Crystal	Space group	System	Theory	Computed E_gap [eV]
Ba2AsBr	R-3m	-	hybrid DFT (HSE06)	1.90
CsSiS₃	P1̄	uniaxially strained by +0.75% along [100]	hybrid DFT (HSE06)	3.33